DFT results

Crystal  Space group  System  Method  Result
PtRhGe  F-43m, no. 216  -  r2SCAN meta-GGA  mean density of states in a window of roughly ±0.2 eV centred on EF 0.349 states/eV per atom; average vF 8.408 10⁵ m/s
Y2AuSi2  -  (100) film, about 10 Å thick (on the ordered crystal's own axes)  GGA-PBEsol  mean density of states in a window of roughly ±0.2 eV centred on EF 0.536 states/eV per atom
Cr2Mn  Cmcm  +1.6% biaxial strain in the (010) plane  r2SCAN+rVV10  mean density of states in a window of roughly ±0.2 eV centred on EF 1.085 states/eV per atom; strain energy 8.479 meV/atom; half-trace of the in-plane stress tensor (compression negative) 7.497 GPa
Ir4CoY  Cmmm, no. 65  -  r2SCAN+rVV10  mean density of states in a window of roughly ±0.2 eV centred on EF 1.250 states/eV per atom